DFT results

Crystal; Space group; System; Method; Remark; Result
monoclinic N2 Te1 Th1 Zr1; P2_1/m; -; r2SCAN meta-GGA; -; "energy above hull 14 meV/atom; cohesive energy 6.55 eV/atom; density 7.52 g/cm³; formation energy with spin-orbit coupling -1.851 eV/atom"
Mg2SbAsSe6; R3; -; rev-vdW-DF2; -; electron effective mass 0.52 electron masses
rhombohedral Al1 Ga1 Sb2; R3m; missing Al atom (v_Al); r²SCAN+rVV10 with HSE06 band edges; -; "transition level above valence band (0/-1) 0.03 eV; transition level below conduction band (0/-1) 1.02 eV; transition level above valence band (-1/-2) 0.50 eV; transition level below conduction band (-1/-2) 0.55 eV; transition level above valence band (-2/-3) 0.71 eV; transition level below conduction band (-2/-3) 0.34 eV"
monoclinic Ni1 O7 P2; P2_1; temperature: 600 K; r²SCAN+U; -; "lattice thermal conductivity 2.6 W/(m K); isotopically pure lattice thermal conductivity 2.6 W/(m K); lattice thermal conductivity in 100 nm grains 2.3 W/(m K); lattice thermal diffusivity 0.85 mm²/s; isochoric heat capacity 3.11 MJ/(m³ K); heat capacity weighted anharmonic linewidth percent of frequency 3.4"
tetragonal cobalt mercury selenocyanate (HgCo(SeCN)4); I-4; -; r²SCAN shifted to the HSE06 gap; -; "refractive index at long wavelengths 2.03; electronic permittivity 4.12; refractive index at 589 nm 2.13; birefringence at long wavelengths 0.129; birefringence at 589 nm 0.168; Abbe number 12"
rhombohedral Al2 N3 Ti5(10-11) surface; R-3m; outermost layer Ti, subsurface N, Al, Ti and Ti; r2SCAN meta-GGA; -; work function 3.46 eV
Li3NbO4; I-43m; Mg on Li's site; r²SCAN with HSE06 band edges; further charges may be stable; "transition level above valence band (+1/0) 4.32 eV; transition level below conduction band (+1/0) 1.20 eV"
monoclinic Ag1 Co4 Ni3; C2/m; -; SOGGA; -; magnetic moment 1.08 μB per atom
amorphous Ni0.79Hf0.14Si0.07; -; -; r2SCAN meta-GGA; a learned potential made the glass; "density 10.194 g/cm³; formation energy -0.268 eV/atom"
rhombohedral F6 Ga1 Gd1; R-3; 155Gd Mössbauer spectrum; r2SCAN meta-GGA; -; "isomer shift against a source in SmPd3 (Gd) 0.60 mm/s; quadrupole coupling (Gd) -0.82 mm/s; field gradient Vzz (Gd) -1.87 ×10²¹ V/m²; field gradient's asymmetry (Gd) 0.00"
rutile titanium dioxide; -; +1.8% shear deformation between [110] and [001]; DFT (PBEsol); doubtful: two programs disagree under PBEsol; lowest optical phonon at the zone centre (negative if imaginary) 33.88 cm⁻¹
orthorhombic Ba1 La1 Mg10; Pmmm; -; r2SCAN meta-GGA; -; "electrons per atom (filled shells, Ba 5p) 6.0; band centre from the Fermi level (filled shells, Ba 5p) -14.01 eV; electrons per atom (filled shells, La 5d) 3.0; band centre from the Fermi level (filled shells, La 5d) -1.18 eV; electrons per atom (filled shells, La 4f) 0.1; band centre from the Fermi level (filled shells, La 4f) -0.79 eV"